DFT results

Calculations on Hg2C2P3N (P21) with r2SCAN+rVV10 (remark: doubtful: the cell and its end members may not have kept one structure) yield an energy of mixing from HgCN2 and HgCP2 in the P21/c structure of -92.65 meV/atom.